First-principles data

Compound & Symmetry & System & Method & Remark & Result \\
\hline
orthorhombic AmI3 & Cmcm & - & r²SCAN+rVV10 & - & magnetic moment 1.50 Bohr magnetons per atom \\
monoclinic BiCo2BP2O10 & P21/m & - & r²SCAN+U & - & mean net atomic charge of Bi from Bader analysis 2.06 e; mean net atomic charge of Co from Bader analysis 1.48 e; mean net atomic charge of B from Bader analysis 2.44 e; mean net atomic charge of P from Bader analysis 3.89 e; mean net atomic charge of O from Bader analysis -1.52 e \\
orthorhombic BiP2O6 & Cmcm & - & HSE06 & - & calculated electronic band gap 0.00 eV \\
orthorhombic perovskite YGaO3 & - & - & r²SCAN & - & hole effective mass along the b axis 2.4 m0; m_h* along a 4.3 m0; effective hole mass along the crystallographic c axis 7.4 m0 \\
monoclinic C18H10Br2N2O2S & C2/c & - & r²SCAN+rVV10 shifted to the HSE06 gap & - & direct absorption edge (α = 1 μm⁻¹) 3.17 eV; calculated blueshift of the absorption onset from the bandgap 0.02 eV; direct absorption edge (α = 10 μm⁻¹) 3.29 eV; direct contribution to the absorption coefficient at 589 nm 0.00 per μm; ideal solar cell efficiency η (thickness L = 0.5 μm, direct absorption) 3.0 % \\
monoclinic LiCa2SiN3 & P21/c & holes & HSE06+SOC & - & Seebeck coefficient α for a doping density of 1e+18/cm³ at 300 K 741 μV K⁻¹; Seebeck coefficient α for a doping density of 1e+19/cm³ at 300 K 543 μV K⁻¹; Seebeck coefficient α for a doping density of 1e+20/cm³ at 300 K 346 μV K⁻¹; Seebeck coefficient α for a doping density of 1e+21/cm³ at 300 K 154 μV K⁻¹ \\
tetragonal YRu2Zn2B & P4/mmm & - & r²SCAN & - & CIE 1976 lightness 74; CIE a* -2; yellowness (b*) 2; C*_ab 3 \\
orthorhombic BaCaAg3 & Cmcm & - & r²SCAN & - & single-crystal elastic constant C11 40.3 GPa; single-crystal elastic constant C12 26.3 GPa; single-crystal elastic constant C13 27.7 GPa; single-crystal elastic constant C22 66.3 GPa; single-crystal elastic constant C23 35.9 GPa; single-crystal elastic constant C33 63.2 GPa \\
orthorhombic Lu2WO6 & P212121 & vacant W site & r²SCAN with HSE06 band edges & - & number of singly occupied orbitals in the +2 charge state 0.00; number of singly occupied orbitals in the +1 charge state 1; number of singly occupied orbitals in the -1 charge state 1; number of singly occupied orbitals in the -2 charge state 0.00; number of singly occupied orbitals in the -3 charge state 1; number of singly occupied orbitals in the -4 charge state 0.00 \\
orthorhombic Cd2PdO4 & Pbam & - & r²SCAN & - & E_above_hull 0.0 meV/atom; energy of cohesion 3.50 eV atom⁻¹; ρ_calc 7.77 g/cm³ \\
tetragonal YPd5Al2 & I4/mmm & dilute Mn impurity & r²SCAN & it replaces Al & dissolution energy at saturation 0.26 eV; relaxation volume ΔV_rel 1.8 Å³ per solute atom; impurity magnetic moment 4.1 Bohr magnetons \\
GaAlTeO6 & P42nm & (101) surface, ending in O over Ga, O, O and Te, from the bulk band edges & HSE06 & - & valence band maximum below the vacuum level 8.23 eV \\
4Hb-TaSe2 & - & Cl incorporated on the Se sublattice (site 1 of 2), 1-in-24 replacement & r²SCAN+D3(BJ) & - & cell length a 3.464 angstrom; unit-cell parameter c 25.28 angstrom; mean dopant–neighbour distance over the 3 closest atoms 2.646 angstrom; volume change per atom 0.240 % \\
phenakite-type Li2MoO4 & - & - & HSE06 & - & calculated electronic band gap 5.95 eV \\
orthorhombic CrNi5 & Cmmm & - & r²SCAN & - & single-crystal elastic constant C11 272 GPa; single-crystal elastic constant C12 158 GPa; single-crystal elastic constant C13 152 GPa; single-crystal elastic constant C22 287 GPa; single-crystal elastic constant C23 156 GPa; single-crystal elastic constant C33 275 GPa \\
Ti20Si12C & P2/m & - & r²SCAN & - & single-crystal elastic constant C44 103 GPa; single-crystal elastic constant C55 110 GPa; single-crystal elastic constant C66 109 GPa; single-crystal elastic constant C15 -0.8 GPa; single-crystal elastic constant C25 6.7 GPa; single-crystal elastic constant C35 -6.3 GPa \\
tetragonal ScMg2ZrAg2Au2 & P-4m2 & - & r²SCAN & - & scandium 3d density of states at the Fermi energy per eV per scandium atom 1.22; zirconium 4d density of states at the Fermi energy per eV per zirconium atom 1.76; silver 4d density of states at the Fermi energy per eV per silver atom 0.086; gold 5d density of states at the Fermi energy per eV per gold atom 0.10 \\
tetragonal Ca2ScAlO & P4/mmm & - & r²SCAN & - & EFG tensor eigenvalue V_zz for O 2.31 ×10²¹ V/m²; EFG asymmetry parameter η at the O site 0.00; abs(C_Q) for O 1.43 MHz; O NQR frequency ν_NQR (highest line) 0.429 MHz \\
orthorhombic Ce4PtO9 & Fmmm & (133) facet, on: cation & r²SCAN & - & cation-site CO adsorption energy -2.77 eV \\
tetragonal PtCu2Be9 & P-4m2 & (113) facet & r²SCAN & - & γ_surf 2.43 J/m^2 \\
CeTiO3Br & C2/m & - & r²SCAN+U & - & electron DOS effective mass 9.0 m0; conduction band effective density of states N_c at 300 K 6.7e+20 cm^-3; energy distance to the next-lowest conduction band with the same spin orientation 0.20 eV; ΔE from CBM to opposite-spin CBM 0.03 eV; valence band DOS mass 29 m0; N_v at 300 K 3.8e+21 cm^-3 \\
monoclinic CsLi2(SH)3 & P21/m & - & r²SCAN shifted to the HSE06 gap & - & direct absorption edge (α = 1 μm⁻¹) 4.96 eV; calculated blueshift of the absorption onset from the bandgap 0.14 eV; direct absorption edge (α = 10 μm⁻¹) 5.56 eV; direct contribution to the absorption coefficient at 589 nm 0.00 per μm; ideal solar cell efficiency η (thickness L = 0.5 μm, direct absorption) 0.0 % \\
HfO2(010) [Pbca] with a hexagonal Mg(10-10) overlayer & - & - & r²SCAN+rVV10 & - & shortest nearest-neighbor distance across the interface 1.97 angstrom \\
tetragonal BaS2 & I4/mcm & - & r²SCAN+rVV10 & - & one-dimensional rms displacement of Ba atoms at 0 K 0.040 angstrom; one-dimensional rms displacement of S atoms at 0 K 0.058 angstrom \\
BaAg2SiS3Se & P1 & - & PET-OMat-S+D3(BJ) (machine-learned potential) & - & V/N 23.2 Å³/atom \\
LiAgTcCl6 & P-31c & - & r²SCAN & - & largest sphere-integrated spin magnetisation 2.04 Bohr magnetons \\
orthorhombic NiUO4 & Imma & - & r²SCAN+U & - & calculated minimum direct band gap 2.03 eV; calculated band gap with SOC 1.76 eV \\
Ir0.5Pt0.5Ge & Pnma & random alloy & r²SCAN & - & ΔH_mix -48.6 meV/atom; interaction parameter Ω -0.389 eV per shared site; ρ_calc 13.87 g/cm³; relative volume of mixing ΔV_mix/V_Vegard -0.6 % \\
K2CaMgH6 & Fm-3m & - & r²SCAN & - & electron DOS effective mass 1.2 m0; conduction band effective density of states N_c at 300 K 3.3e+19 cm^-3; spacing of the two lowest CBs 1.72 eV; effective hole mass 8.1 m0; valence band DOS mass 22 m0; N_v at 300 K 2.6e+21 cm^-3 \\
tetragonal HfSiO4 & I41/amd & P–F defect pair (P(Si)–F(O)) & HSE06 & - & metastable (2-/1-) defect level above the top of the valence band 5.50 eV; metastable (2-/1-) defect level below the bottom of the conduction band 1.74 eV; metastable (3-/2-) defect level above the top of the valence band 6.89 eV; metastable (3-/2-) defect level below the bottom of the conduction band 0.35 eV; metastable (4-/3-) defect level above the top of the valence band 5.61 eV; metastable (4-/3-) defect level below the bottom of the conduction band 1.63 eV \\
MgCd4S5 & I-4 & - & r²SCAN+rVV10 & - & ⟨V_Bader⟩(Mg) 6.3 Å³; ⟨V_Bader⟩(Cd) 20.5 Å³; ⟨V_Bader⟩(S) 31.3 Å³ \\
orthorhombic GeS(001) with a rhombohedral Ni3Se2(01-12) overlayer & - & - & r²SCAN+rVV10 & - & shortest nearest-neighbor distance across the interface 2.28 angstrom; dipole potential step across the interface -0.04 eV \\